First-principles data

Li4CeY3S8 (R-3m) by r2SCAN → magnetisation 0.035 T
Ca3Ni2Zn2As4 (P-3m1) by r2SCAN → magnetisation 0.027 T, spin polarisation at Fermi level -46 %
SrLa5Sn3 (P63/mcm) by r2SCAN → magnetisation 0.14 T, spin polarisation at Fermi level -21 %
Ba2PtRhO6 (C2/m) by r2SCAN → magnetisation 0.084 T, spin polarisation at Fermi level -96 %
K3Li2F7 (P2/m) by r2SCAN → magnetisation 0.14 T, spin polarisation at Fermi level -99 %
Cs4La3CeTe8 (R-3m) by r2SCAN+rVV10 → magnetisation 0.017 T
Ni2Mn3Sb(PO4)6 (P1) by r2SCAN+U → magnetisation 0.11 T
Ni3Mo2O8(SeO3) (P-1) by r2SCAN+U → magnetisation 0.35 T
BaMgIn (Imm2) by r2SCAN → magnetisation 0.023 T, spin polarisation at Fermi level 55 %
NiRhO2 (R-3m) by r2SCAN+U → magnetisation 0.062 T, spin polarisation at Fermi level 81 %
Rb3NpPu3S8 (R-3m) by r2SCAN+rVV10 → magnetisation 0.47 T
C14H16MnN2O6 (P21/c) by r2SCAN+rVV10 → magnetisation 0.16 T
Mn2Pt3Ga (C2/m) by r2SCAN → magnetisation 0.58 T, spin polarisation at Fermi level 0.0 %
Ni3Rh4Ir (C2/m) by r2SCAN → magnetisation 0.55 T, spin polarisation at Fermi level -27 %
FePtCu (P21/m) by r2SCAN → magnetisation 1.00 T, spin polarisation at Fermi level -37 %
Y3ScMg4 (P4/mmm) by r2SCAN → magnetisation 0.007 T, spin polarisation at Fermi level 13 %